Simulation summary

monoclinic Al₂Ga₃InSSe₅ (Cm) by rev-vdW-DF2 → cell volume V (Z = 2) 605.3 Å³
Sr2SnSiGe (Pm) by r2SCAN → unit cell volume (Z = 1) 139.1 Å³
ZrTiFe4 (F-43m) by r2SCAN+rVV10 (remark: doubtful) → unit cell volume 335.2 Å³, number of atoms in the cell 24
hexagonal C₃GaTi₂Zr₂ (P6₃/mmc) by r2SCAN → conventional cell volume (Z = 2) 216.8 Å³
orthorhombic AgAl₄Ni₃ (Cmmm) by CHGNet 0.3.0 (machine-learned potential) → cell volume 210.4 Å³, number of formula units Z 2, volume per atom 13.15 Å³
monoclinic KLaRbS₂Te₂Y (P2/m) by LDA → volume of the unit cell 251.2 Å³, number of formula units Z 1
trigonal Ag₂Al₂Ga (P3̄m1) by r2SCAN+D3(BJ) → unit cell volume 88.00 Å³, number of formula units Z 1
orthorhombic CdMg₂S₃ (Fdd2) by HSE06 → cell volume 2262 Å³, number of atoms in the cell 96